DFT results

We ran r2SCAN+rVV10 on the orthorhombic PtSi (100)/cubic SrTiO3 (110) interface, fit 2 and found that its minimum distance across the interface d_min is 1.63 Å and its interfacial dipole shift is 1.12 eV.
When tetragonal Sc2Cu4As5 (I4/mmm) is calculated with r2SCAN, the Vzz at the Sc nucleus is 0.62 ×10²¹ V/m², the EFG asymmetry parameter η at the Sc site is 0.00, the Sc quadrupolar coupling constant CQ (absolute value) is 3.27 MHz, the highest Sc NQR frequency is 0.701 MHz, the Vzz at the Cu nucleus is -2.57 ×10²¹ V/m² and the EFG asymmetry parameter η at the Cu site is 0.29.